formula	symmetry	case	theory	remark	result
CaMn7O12	Im-3	-	r2SCAN+U	-	states at the Fermi level 0.12 per eV per atom
Mn₂SiSe₄	Pnma	-	r2SCAN and PBEsol+U	-	electronic permittivity 7.69; ionic permittivity 6.10; refractive index 2.77; birefringence 0.156; reflectance below the gap 0.221; electronic polarisability 26.5 Å³ per formula unit
C₁₆H₁₃N₃S	P-1	-	r2SCAN+rVV10	-	electron effective mass 5.10 m_e
Cr₅MgSe₈	I-4m2	Cl substitutional on Se (next to 4 Cr), on 1 of 16 sublattice sites	PET-OMat-S (machine-learned potential)	-	substitution energy -0.4 eV
Ni₈FeY₃	R-3m	-	r2SCAN meta-GGA	metallic, and in good metals electrons carry most of the heat	bulk over shear modulus 2.42; longitudinal sound speed 5.32 km/s; transverse sound speed 2.74 km/s; mean sound speed 3.07 km/s; Debye temperature 376 K; minimum lattice thermal conductivity 1.0 W/(m K)
Al₃Hf₂	Fdd2	-	AM05	-	calculated band gap 0.0 eV
Zn₄Rh₅V	P4/mmm	-	r2SCAN meta-GGA	-	field gradient Vzz (V) 2.45 ×10²¹ V/m²; field gradient's asymmetry (V) 0.00; quadrupole coupling size (V) 3.08 MHz; highest NQR line (V) 0.661 MHz
ZrRh3B	Pm-3m	Zr 3d core level, reference: zirconium, in space group 194	r2SCAN meta-GGA	-	binding energy from the Fermi level 181.06 eV; binding energy shift 2.26 eV; initial state part of the shift 1.60 eV; screening part of the shift 0.67 eV